Simulation summary

Sn3Yb5 (I4/mcm, No. 140) / r²SCAN / net magnetic moment 0.13 μB/formula unit
SnSr3OS4 (Pnma, No. 62) / r²SCAN / net magnetic moment 0.00 μB/formula unit
RhCrAs2 (Pmc2_1, No. 26) / r²SCAN / net magnetic moment 2.45 μB/formula unit
MoOsBe (Pnma) / r²SCAN / net magnetic moment 0.00 μB/formula unit
Li4AuCl5 (P-1) / r2SCANh / net magnetic moment 0.00 μB/formula unit
HgAg2GeTe3Se (Cm, No. 8) / HSE06+D3 / net magnetic moment 0.00 μB/formula unit
SrMgNi4 (F-43m) / r²SCAN / net magnetic moment 1.46 μB/formula unit
CrIrTlO6 (P312, No. 149) / rSCAN (remark: doubtful) / net magnetic moment 0.01 μB/formula unit
Ni5Fe3 (R-3m, No. 166) / r²SCAN (remark: another spin order may be lower) / net magnetic moment 12.03 μB/formula unit
VTeSe (P2/m, No. 10) / PBEsol+SOC (remark: another spin order may be lower) / net magnetic moment 0.82 μB/formula unit
L21 GaFeCo2 / r2SCAN+D3 / net magnetic moment 5.14 μB/formula unit
K4Li6Cd2S7 (I-4m2) / r2SCAN+rVV10 / net magnetic moment 0.00 μB/formula unit
Mg2LaI7 (C2/m, No. 12) / r2SCAN+rVV10 / net magnetic moment 0.00 μB/formula unit
Ni2HfO4 (Fd-3m) / r2SCAN+U / net magnetic moment 4.00 μB/formula unit
Ga2HgMnSr (P4/mmm, No. 123) / vdW-DF (remark: another spin order may be lower) / net magnetic moment 0.96 μB/formula unit
In4Ti2Sc (I4/mmm, No. 139) / r²SCAN / net magnetic moment 0.00 μB/formula unit
Ni2SiO4 (Fd-3m, No. 227) / vdW-DF (remark: other calculations of this phase find no net moment) / net magnetic moment 4.00 μB/formula unit
PtCoFe4 (P2/m, No. 10) / GGA-PBEsol (remark: another spin order may be lower) / net magnetic moment 12.99 μB/formula unit
AgSbTeO6 (Pna2_1, No. 33) / r²SCAN / net magnetic moment 0.00 μB/formula unit
AlNaTe2 (P-1, No. 2) / r²SCAN / net magnetic moment 0.00 μB/formula unit
CuOs2W3Ta4 (R-3m, No. 166) / GGA-PBE / net magnetic moment 0.00 μB/formula unit
VCoBa3LiO8 (P3m1, No. 156) / r²SCAN / net magnetic moment 0.00 μB/formula unit
SnGa6Te10 (C2, No. 5) / r2SCAN+rVV10 / net magnetic moment 0.00 μB/formula unit
Cu3K2Se3 (Cmc2_1, No. 36) / r2SCAN+rVV10 / net magnetic moment 0.00 μB/formula unit